Computed values

CsCl-type RuTi | r²SCAN | unit cell volume (Z = 1) 28.82 Å³
ordered Sn0.5Si0.5O2 [P2/c, no. 13] | r²SCAN+rVV10 | unit cell volume 114.7 Å³ | number of atoms in the cell 12 | volume per atom 9.560 Å³
HoAu3Al7 intermetallic [R-3c, no. 167] | GGA-PBEsol | unit cell volume (hexagonal axes, Z = 6) 1161 Å³
cesium copper selenide (CsCuSe) [Cmcm, no. 63] | r²SCAN+rVV10 | unit cell volume 425.3 Å³ | number of atoms in the cell 12
hcp Cu | r²SCAN-L | unit cell volume (2 atoms) 23.59 Å³
β-W-type InNb3 | r²SCAN | unit cell volume 149.3 Å³ | number of atoms in the cell 8
tungsten oxide (WO2) [Fm-3m, no. 225] | MS-B86bl | unit cell volume (12 atoms) 119.8 Å³ | volume per atom 9.983 Å³
Y2O2Te [I4/mmm, no. 139] | r²SCAN | unit cell volume 192.2 Å³ | number of formula units Z 2
LaNi4Ga2Al [R-3m] | HSE | unit cell volume (hexagonal axes) 361.8 Å³ | number of formula units Z 3 | volume per atom 15.07 Å³
TiHfPbSrO6 [I-4, no. 82] | GGA-PBE | unit cell volume (20 atoms) 264.4 Å³ | volume per atom 13.22 Å³
MnPb4 intermetallic [Fmmm, no. 69] | GGA-PBEsol (remark: not the ground state) | unit cell volume 559.7 Å³ | number of formula units Z 4
GaInSc4Al2N8 [Cmmm, no. 65] | SevenNet-0 (machine-learned potential) | unit cell volume 347.6 Å³ | number of formula units Z 2
Cs4ZnP2 [R-3m] | MACE-MPA-0+D3(BJ) (machine-learned potential) | unit cell volume (hexagonal axes, Z = 3) 852.6 Å³ | volume per atom 40.60 Å³
Ca2AuSn intermetallic [Fm-3m, no. 225] | r²SCAN | unit cell volume 413.4 Å³ | number of atoms in the cell 16
BaScAuTe3 [P21/m] | r²SCAN | unit cell volume (12 atoms) 377.1 Å³
Rb4As2S5 [Cm, no. 8] | r²SCAN+rVV10 | unit cell volume (22 atoms) 720.5 Å³